DFT results

* TaS (tantalum monosulfide) (No. 129): r2SCAN+rVV10 unit cell volume 61.84 Å³, number of formula units Z 2
* InSb (indium monoantimonide): CHGNet 0.3.0 (machine-learned potential) unit cell volume (8 atoms) 293.2 Å³